Simulation summary

At the HSE06 level, Cs3NdCr3O12 (C2/c) (remark: 4f levels left out) shows a calculated energy band gap of 4.03 eV. According to r2SCAN+rVV10, BiIn2GaSe6 (C2/c) has an energy above the convex hull of 73 meV/atom, a cohesive energy of the solid of 3.26 eV per atom, a ρ of 5.67 g cm⁻³ and an energy of formation including the spin-orbit interaction of -0.523 eV per atom. According to r2SCAN, Ca2Nb2O7 (P-1) has an effective mass of holes in a direction inclined at 10° to [1−11] of 15 mₑ and an effective mass of holes in a direction inclined at 21° to [1−1−1] of 33 mₑ. At the r2SCAN level, Ni2PtAu (Pmmm) shows a μ_Ni of 0.88 μ_B and a μ_Pt of 0.33 μ_B. According to HSE06@PBE, NaMgSb (P4/nmm) has a calculated energy band gap of 1.57 eV. According to r2SCAN, ZrPd3 (P63/mmc) has a formation energy from the elements of -0.83 eV per atom. At the PET-OMAD-S (machine-learned potential) level, Mg2AuCu (P4/mmm) (remark: without LO-TO splitting) shows a top zone-centre optical mode of 287 cm-1. According to r2SCAN, Li2ScPuSe4 (P2/m) has a V/N of 22.6 Å3/atom. According to r2SCAN+DMFT at 600 K with a fixed double counting, Fe2AlC (R-3m) (double counting: fixed, bands: r2scan, kelvin: 600) has a minimum of the magnetic-ion character at the VBM and at the CBM (DMFT, 0 if gapless or if the gap is set by a wide band) of 0.00 %. In the lab, Y2O3 (Ia-3) at ambient pressure shows a band gap of 5.6 eV (approximate value). At the HSE06 level, B-type yttrium sesquioxide (pressure: 10 GPa) shows a calculated energy band gap of 5.75 eV. At the r2SCAN level, a (111)-oriented surface of LaY7O12 (I212121) (top layer 3 O, then 3 O and 3 O, from the bulk band edges) shows a surface electron affinity χ of 1.50 eV. According to r2SCAN, YAl6Si18O2N30 (P1) has an energy above the convex hull of 101 meV/atom, a cohesive energy of the solid of 5.93 eV per atom and a ρ of 3.28 g cm⁻³. At the r2SCAN level, HfFeH3 (Cmcm) shows an energy above the convex hull of 34 meV/atom, a cohesive energy of the solid of 3.93 eV per atom, a ρ of 10.16 g cm⁻³ and an energy of formation including the spin-orbit interaction of -0.323 eV per atom. According to r2SCAN+rVV10, RbNdTe2 (R-3m) has an average net Bader charge per Rb atom of 0.78 e, an average net Bader charge per Nd atom of 1.79 e and an average net Bader charge per Te atom of -1.28 e. According to mBEEF, the (100) surface of YMn2B2 (I4/mmm) (6.9 Å film) has a magnetic moment of 0.93 μB/atom. According to r2SCAN with spin–orbit coupling, C10H8AgN3O2 (P2/c) (remark: The undoped crystal's own electrons and holes change the coefficient by 10 μV/K or more up to 10¹⁹ per cm³ at 900 K, and the second set's often at heavier doping and lower temperature too. Those values hang on the gap, and on giving electrons and holes the same relaxation time. r2SCAN usually makes a gap too narrow. HSE06 gives these bands a gap of 2.16 eV) has a relaxation-time-normalized electrical conductivity of the undoped crystal along its most conductive axis at 600 K of 0.0010 ×10¹⁸ per Ω m s, a relaxation-time-normalized electrical conductivity of the undoped crystal along its most conductive axis at 900 K of 0.047 ×10¹⁸ per Ω m s, an undoped conductivity-to-relaxation-time ratio in the second most conductive principal direction at 600 K of 0.00033 ×10¹⁸ per Ω m s, an electrical conductivity divided by relaxation time (undoped, third-best conducting axis, 600 K) of 8.6e-05 ×10¹⁸ per Ω m s and an electrical conductivity divided by relaxation time (undoped, third-best conducting axis, 900 K) of 0.0039 ×10¹⁸ per Ω m s.